Simulation summary

We ran r²SCAN on tetragonal Ti₂Ta₅ (#139) (-1.2% biaxial strain in the (100) plane) and found that its cell parameter along the c axis is 22.50 Å, its crystallographic density Dx is 13.41 g/cm³, its average nearest-neighbor distance ⟨dNN⟩ is 2.830 Å, its min. Ti–1NN distance is 2.816 Å, its first-shell Ti bond distance (max.) is 3.363 Å and its strain along the (100) plane normal is 1.476 %. We ran HSE06 on SiGe (P-6m2) (-1.5% biaxial strain in the (10-10) plane) and found that its cell parameter along the c axis is 12.65 Å, its crystallographic density Dx is 4.020 g/cm³, its average nearest-neighbor distance ⟨dNN⟩ is 2.364 Å, its min. Ge–1NN distance is 2.370 Å, its first-shell Ge bond distance (max.) is 2.446 Å and its strain along the (101̄0) plane normal is 0.648 %.